[PET-OMat-S (machine-learned potential)] SnS₂ (No. 140): unit cell volume (12 atoms) = 276.3 Å³, volume per atom = 23.02 Å³
[r2SCAN] Sr₂CaAsBr₃ (No. 123): unit cell volume = 233.7 Å³, number of formula units Z = 1
[PBEsol] Zn3Al2Ge3N8 (Cmm2): unit cell volume (32 atoms) = 361.4 Å³
[r²SCAN+rVV10] HgPdP2O7 (C2/c): unit cell volume = 585.6 Å³, number of atoms in the cell = 44
[PBEsol] K₃RbLi₄Te₄ (No. 107): unit cell volume = 711.8 Å³, number of formula units Z = 2
[r2SCAN] In₅PAs₄ (No. 139): unit cell volume (20 atoms) = 450.2 Å³
[rSCAN] half-Heusler NbRuSb (F-43m): unit cell volume = 232.9 Å³, number of formula units Z = 4
[r2SCAN] La₂MnInS₅ (No. 36): unit cell volume (36 atoms) = 824.4 Å³
[vdW-DF3-opt2] As₄GeS₈ (No. 216): unit cell volume = 1168 Å³, number of formula units Z = 4, volume per atom = 22.47 Å³
[r²SCAN+rVV10] Li₃Mg₅PbBi₃ (No. 160): unit cell volume (hexagonal axes) = 931.3 Å³, number of formula units Z = 3
[PBEsol] Cu₂HgSnTe₄ (No. 42): unit cell volume = 945.9 Å³, number of atoms in the cell = 32
[r²SCAN+rVV10] HgWS₂ (No. 164): unit cell volume = 317.1 Å³, number of formula units Z = 4, volume per atom = 19.82 Å³